Simulation summary

Cs2TeO4 in P4122 / r2SCAN meta-GGA / unit cell volume: 606.5 Å³ / number of atoms in the cell: 28
AuAlSnSe4 in I-4, #82 / r2SCAN meta-GGA / unit cell volume: 376.7 Å³ / number of formula units Z: 2
GaAlCO in P3m1, #156 / GGA-PBEsol / unit cell volume: 46.83 Å³ / number of atoms in the cell: 4 / volume per atom: 11.71 Å³
Fe3Si2 in Pnma, #62 / r2SCAN meta-GGA / unit cell volume: 246.6 Å³ / number of formula units Z: 4